DFT results

With DFT-r2SCAN, we obtain for A-type Pm2O3 (at 300 K) a lattice contribution to the thermal conductivity along a within one grain of size 100 nm of 4.3 W/mK, a κL along b in a single 100 nm grain of 4.3 W/mK and an intragranular κ_lat along the c axis (grain size 100 nm) of 3.9 W/mK.

With DFT-r2SCAN, we obtain for orthorhombic Ba4InNbO8 [#65] (at 300 K) a lattice contribution to the thermal conductivity along a within one grain of size 100 nm of 2.4 W/mK, a κL along b in a single 100 nm grain of 1.9 W/mK and an intragranular κ_lat along the c axis (grain size 100 nm) of 2.3 W/mK.

With DFT-r2SCAN, we obtain for tetragonal Be2GeSiAs4 [#82] (at 600 K) a lattice contribution to the thermal conductivity along a within one grain of size 100 nm of 11 W/mK, a κL along b in a single 100 nm grain of 11 W/mK and an intragranular κ_lat along the c axis (grain size 100 nm) of 9.4 W/mK.

With DFT-r2SCAN, we obtain for tetragonal KLiS [#129] (at 300 K) a lattice contribution to the thermal conductivity along a within one grain of size 100 nm of 2.9 W/mK, a κL along b in a single 100 nm grain of 2.9 W/mK and an intragranular κ_lat along the c axis (grain size 100 nm) of 1.6 W/mK.

Calculations on AgIn(SeO4)2 [C2/m] (at 300 K) with DFT-r2SCAN yield a lattice contribution to the thermal conductivity along a within one grain of size 100 nm of 0.85 W/mK, a κL along b in a single 100 nm grain of 1.5 W/mK and an intragranular κ_lat along the c axis (grain size 100 nm) of 0.74 W/mK.